Calculated properties

When Ni3Sn-type Mg3Cd is calculated with rev-vdW-DF2, the cell volume V is 172.5 Å³ and the number of formula units Z is 2.
When CdHg2Zn3Se6 (P3m1) is calculated with PET-MAD-S 1.6+D3(BJ) (machine-learned potential), the unit cell volume is 306.0 Å³, the number of formula units Z is 1 and the volume per atom is 25.50 Å³.
We ran r2SCAN+rVV10 on Sr6ZrO8 (Fm-3m) and found that its conventional cell volume is 1033 Å³, its number of atoms in the cell is 60 and its volume per atom is 17.22 Å³.
When Li2YSbSe4 (P2/m) is calculated with r2SCAN, the conventional cell volume is 186.1 Å³, the number of formula units Z is 1 and the volume per atom is 23.26 Å³.
When K2TaNbO6 (Fm-3m) is calculated with SevenNet-l3i5+D3(BJ) (machine-learned potential), the cell volume is 520.6 Å³ and the number of formula units Z is 4.
We ran PBEsol on BaIn2PbO6 (R-3) and found that its volume of the conventional unit cell (hexagonal axes, Z = 3) is 520.7 Å³.
We ran r2SCAN on La3Mg3Ir2Au (P-62m) and found that its unit cell volume is 208.5 Å³, its number of atoms in the cell is 9 and its volume per atom is 23.17 Å³.
We ran PBE on Al3GaN4 (Pm-3m) and found that its unit cell volume is 70.23 Å³, its number of formula units Z is 1 and its volume per atom is 8.778 Å³.
We ran r2SCAN on Zn3TiO5 (Pca2_1) and found that its cell volume V is 823.0 Å³, its number of formula units Z is 8 and its volume per atom is 11.43 Å³.
We ran r2SCAN on SrPt2Ag3 (P6/mmm) and found that its cell volume V is 121.1 Å³ and its number of formula units Z is 1.
When LiBeN (P2_1/c) is calculated with r2SCAN+D3(BJ)-ATM, the cell volume is 99.20 Å³, the number of atoms in the cell is 12 and the volume per atom is 8.267 Å³.
When AgOsCa2O6 (Fm-3m) is calculated with MACE-MPA-0 (machine-learned potential), the unit cell volume is 565.8 Å³ and the number of atoms in the cell is 40.